Calculated properties

compound	space group	system	theory	remark	result
murdochite-type Mg6MnO8	-	-	PET-OMat-S (machine-learned potential)	-	V/N 10.2 Å3/atom
Ba6SrZr(BO3)6	R-3	K on Ba's site, in the growth that favours it most	r2SCAN with HSE06 band edges	further charges may be stable	formation energy (charge 0, Fermi level at VBM) 1.06 eV; formation energy (charge -1, Fermi level at VBM) 2.50 eV